{"formula": "monoclinic Co3Ni2Si10", "sg": "C2/m", "xc": "DFT-PBEsol", "cell volume [Å³]": 378.3, "number of formula units Z": 2}
{"formula": "monoclinic Na3OsO4(OH)2", "sg": "P2_1/m", "xc": "DFT-r2SCAN", "cell volume [Å³]": 274.8, "number of atoms in the cell": 24, "volume per atom [Å³]": 11.45}